formula & space group & system & theory & result \\
\hline
GeSiZr2 & P21/m & - & DFT-r2SCAN & convex hull distance ΔE_hull 16 meV/atom; E_coh per atom 5.89 eV atom⁻¹; Fermi-level density of states 0.24 per eV per atom; bare electronic specific heat coefficient γ 2.28 mJ/(mol K²); density 6.47 g/cm^3 \\
CoAg3Cu2 & C2/m & (100) surface, 8.2 Å film & PBEsol+DMFT & Sommerfeld coefficient γ 29.814 mJ/(mol K²) \\